Simulation summary

| Formula | Space group | Case | Functional | Result |
|---|---|---|---|---|
| Ru₃Ag₂Mn₇ | P3m1, trigonal | - | PBEsol+DMFT | highest long-lived on-site d-electron moment in the paramagnetic (PM) phase 2.137 μB; maximum short-time (τ = 0) d-shell moment 2.853 μB |
| Sr2GaSi | Amm2 | - | r2SCAN | hyperbolic bandwidth 0.32 eV; absorptive part ε2 of the interband dielectric function averaged from 800 to 2500 nm 8.1 |
| Li₅Sr₂Al₅ | P6̄m2, hexagonal | spin-orbit: if heavy | linear response in r2SCAN | λep 0.26 |
| AgCuMgF6 | P-31c | - | r2SCAN | mean on-site force constant Φii of Ag 84 N/m; mean on-site force constant Φii of Cu 345 N/m; mean on-site force constant Φii of Mg 183 N/m; mean on-site force constant Φii of F 105 N/m |